DFT results

Rb2Sr(SeO3)2 (R-3m); r2SCAN; unit cell volume (hexagonal axes) 622.1 Å³; number of atoms in the cell 33; volume per atom 18.85 Å³
Ni5Cu (P4/mmm); EAM (force field); unit cell volume 66.27 Å³; number of formula units Z 1; volume per atom 11.04 Å³
monoclinic Ba₂La₂SiGe₃ (Cm); MACE-MPA-0 (machine-learned potential); unit cell volume 478.6 Å³; number of atoms in the cell 16
TlV4O10 (C2/m); r2SCAN; volume of the unit cell (Z = 2) 405.6 Å³; volume per atom 13.52 Å³
hexagonal close-packed Zr; revPBE; unit cell volume 47.60 Å³; number of atoms in the cell 2
CaB2C2 (I4/mcm); r2SCAN; unit cell volume (20 atoms) 211.2 Å³
Mg3Zn2SSe4 (C2); PBEsol; conventional cell volume 477.4 Å³; number of formula units Z 2
BaAcO2Br (I4mm); r2SCAN; conventional cell volume 254.5 Å³; number of atoms in the cell 10
orthorhombic Ru₂Ni₂Co (Immm); r2SCAN; unit cell volume 118.2 Å³; number of atoms in the cell 10
rhombohedral ScBi₂SbTe₆ (R3m); PET-MAD-S 1.6+D3(BJ) (machine-learned potential); volume of the conventional unit cell (hexagonal axes) 990.0 Å³; number of formula units Z 3
tetragonal CoIn₃ (P4₂/mnm); PBEsol; unit-cell volume (Z = 4) 324.7 Å³
Cs3RbHFBr2 (Pm); PBEsol; unit cell volume (Z = 1) 281.9 Å³; volume per atom 35.23 Å³
trigonal In₄Ga₂Se₅S (P3m1); r2SCAN+D3(BJ); cell volume V 327.2 Å³; number of atoms in the cell 12
trigonal CdZnNF (P3m1); SevenNet-0 (machine-learned potential); unit cell volume (4 atoms) 65.81 Å³
tetragonal Ag₅Cu₃ (I4mm); r2SCAN; unit-cell volume (16 atoms) 242.1 Å³; volume per atom 15.13 Å³
orthorhombic Sr₂CdP₂ (Ibam); PBE+D3; cell volume 537.1 Å³; number of atoms in the cell 20; volume per atom 26.85 Å³
trigonal Rh₂Pt₇ (P-31m); r2SCAN+rVV10; volume of the unit cell 134.0 Å³; number of formula units Z 1
TaPt (Pmma); HSE06; unit-cell volume (Z = 2) 64.39 Å³; volume per atom 16.10 Å³
monoclinic La₃YO₈ (Cm); AM05; cell volume 348.2 Å³; number of atoms in the cell 24
monoclinic HfZrN₂IBr (P2₁/m); r2SCAN; cell volume (12 atoms) 287.6 Å³
WFeAl2Si2 (Pmma); r2SCAN; conventional cell volume 157.7 Å³; number of formula units Z 2; volume per atom 13.14 Å³
hexagonal KO (P-6m2); r2SCAN; unit cell volume 73.21 Å³; number of atoms in the cell 4; volume per atom 18.30 Å³
SrSiN2 (Cmce); MACE-MPA-0 (machine-learned potential); unit cell volume (32 atoms) 451.6 Å³
rhombohedral W₅Al₂C₃ (R-3m); PET-MAD-S 1.6 (machine-learned potential); cell volume V (hexagonal axes, 30 atoms) 382.0 Å³; volume per atom 12.73 Å³
orthorhombic Zr₄InBi (Cmmm); r2SCAN; unit-cell volume 276.7 Å³; number of atoms in the cell 12; volume per atom 23.05 Å³
grumiplucite (Bi2HgS4) (C2/m); r2SCAN; unit-cell volume (Z = 4) 734.7 Å³
rhombohedral Sc₂SiSe (R-3m); SevenNet-0 (machine-learned potential); unit-cell volume (hexagonal axes, Z = 3) 249.1 Å³
orthorhombic GeNbS₄ (Amm2); r2SCAN; volume of the conventional unit cell 565.0 Å³; number of formula units Z 4; volume per atom 23.54 Å³
orthorhombic CS₂ (Cmce); rVV10; unit cell volume (12 atoms) 297.2 Å³; volume per atom 24.77 Å³
monoclinic InGaP₂ (C2/m); HSE06; cell volume 149.5 Å³; number of formula units Z 2
antiperovskite Ba₃SnO (Pm-3m); LDA; cell volume V 151.5 Å³; number of atoms in the cell 5
tetragonal LuTaO₄ (I-4m2); MACE-MPA-0 (machine-learned potential); volume of the unit cell (Z = 2) 173.4 Å³